1. Ru2B3 [P63/mmc]: DFT (r2SCAN) electron-phonon resistivity at 300 K 5.1 uOhm cm
2. Sc3P2 [Pnma]: DFT (r2SCAN) electron-phonon resistivity at 300 K 67.0 uOhm cm
3. SrZnInGa2 [Imm2]: DFT-PBEsol electron-phonon resistivity at 300 K 15.4 uOhm cm
4. CaMg2Zn9 [R-3m]: DFT (r2SCAN) electron-phonon resistivity at 300 K 15.0 uOhm cm
5. Zr2Si [P-62m]: DFT (r2SCAN) electron-phonon resistivity at 300 K 42.1 uOhm cm; vs measured: Zr2Si (tetragonal, I4/mcm): resistivity 49.4 μΩ cm
6. BaMg2GaSi [I4mm]: DFT (r2SCAN) electron-phonon resistivity at 300 K 22.0 uOhm cm
7. ordered PdTeSe0.5S0.5 [Pm]: DFT-PBEsol electron-phonon resistivity at 300 K 25.6 uOhm cm
8. ZrMo3CN [Imm2]: DFT (r2SCAN) electron-phonon resistivity at 300 K 43.8 uOhm cm
9. CaRh2Ge2 [I4/mmm]: DFT (r2SCAN) electron-phonon resistivity at 300 K 13.0 uOhm cm
10. Ti3InB4 [Pmmm]: DFT (r2SCAN) electron-phonon resistivity at 300 K 27.3 uOhm cm
11. Ag2Cu [P63/mmc]: DFT-PBEsol electron-phonon resistivity at 300 K 2.8 uOhm cm
12. Li3Al2 [R-3m]: DFT (r2SCAN) electron-phonon resistivity at 300 K 10.5 uOhm cm
13. Zr6AlSn [P4/mmm]: DFT (r2SCAN) electron-phonon resistivity at 300 K 70.7 uOhm cm
14. Ta4AlC3 MAX phase: DFT (r2SCAN) electron-phonon resistivity at 300 K 50.0 uOhm cm; vs measured: resistivity 38.6 μΩ cm (β, ceramic)
15. TaW3 [Fm-3m]: DFT (r2SCAN) electron-phonon resistivity at 300 K 4.6 uOhm cm
16. monoclinic Pt3Si: PBEsol with spin–orbit coupling electron-phonon resistivity at 300 K 37.0 uOhm cm
17. HfRh3Zn2 [P-3m1]: PBEsol with spin–orbit coupling electron-phonon resistivity at 300 K 11.0 uOhm cm
18. CoPdGe2Si2 [R-3m]: DFT (r2SCAN) electron-phonon resistivity at 300 K 23.7 uOhm cm
19. Ru6GeSi2 [P-62m]: DFT-PBEsol electron-phonon resistivity at 300 K 147.2 uOhm cm
20. TmIr2P2 [P4/nmm]: DFT (r2SCAN) electron-phonon resistivity at 300 K 42.1 uOhm cm
21. Y2HfN3 [P-3m1]: PBEsol with spin–orbit coupling electron-phonon resistivity at 300 K 14.0 uOhm cm
22. ScZr4B4C3 [P3m1]: DFT (r2SCAN) electron-phonon resistivity at 300 K 49.9 uOhm cm
23. Sc2ZrN3 [Immm]: DFT-PBEsol electron-phonon resistivity at 300 K 10.4 uOhm cm
24. Sc4GaPS2 [P2/m]: DFT-PBEsol electron-phonon resistivity at 300 K 28.6 uOhm cm
25. YPd5Te [P4/mmm]: DFT-PBEsol electron-phonon resistivity at 300 K 41.8 uOhm cm
26. TiVInC [P-6m2]: DFT (r2SCAN) electron-phonon resistivity at 300 K 45.9 uOhm cm
27. Ca2PtAu3 [R-3m]: DFT (r2SCAN) electron-phonon resistivity at 300 K 23.8 uOhm cm
28. LaZnCu4 [F-43m]: DFT (r2SCAN) electron-phonon resistivity at 300 K 32.5 uOhm cm
29. Ti2Zr4N3 [Cm]: DFT (r2SCAN) (remark: doubtful) electron-phonon resistivity at 300 K 96.9 uOhm cm
30. Sr3Al2Sn2 [Immm]: DFT (r2SCAN) electron-phonon resistivity at 300 K 78.0 uOhm cm
31. TiTa [P21/m]: DFT-PBEsol (remark: doubtful) electron-phonon resistivity at 300 K 58.6 uOhm cm
32. CaAuAl [P-62m], on the lattice of CaCuAl: DFT-PBEsol electron-phonon resistivity at 300 K 18.5 uOhm cm